Simulation summary

* orthorhombic V3GeN [Cmcm]: PET-OMAD-S (machine-learned potential) unit cell volume 230.4 Å³, number of formula units Z 4